Simulation summary

| Crystal | Space group | System | Theory | Refractive index n at 589 nm from the HSE06 band structure | Birefringence at 589 nm from the HSE06 band structure |
|---|---|---|---|---|---|
| ZrBa2TeO6 | Fm-3m | wavelength: 589 | HSE06 | 2.30 | 0.000 |